Calculated properties

## HfNCl on SiH
r²SCAN+rVV10 with HSE06 band edges results
remark: this method failed a lab check: barrier for holes
hole barrier from SiH into HfNCl: 1.91 eV

## vertical SnSe/MoS₂ heterostructure of monolayers
r²SCAN+rVV10 with HSE06 band edges results
remark: this method failed a lab check: barrier for holes
hole barrier from MoS₂ into SnSe: -1.372 eV